First-principles data

Ti8O15 [P1] was studied in HSE06 hybrid DFT, where its calculated minimum direct band gap equals 1.26 eV.

Ruddlesden–Popper Sr3Ti2O7 was studied in HSE06 hybrid DFT, where its calculated minimum direct band gap equals 3.73 eV.